At the r2SCAN level, rock-salt europium(II) selenide [Fm3̄m] shows a long-wavelength transverse optical (TO) phonon frequency of 134 cm^-1. In experiments on EuSe (Fm-3m), the zone-centre TO phonon is 130 cm⁻¹ (cubic, 4.2 K, Raman scattering).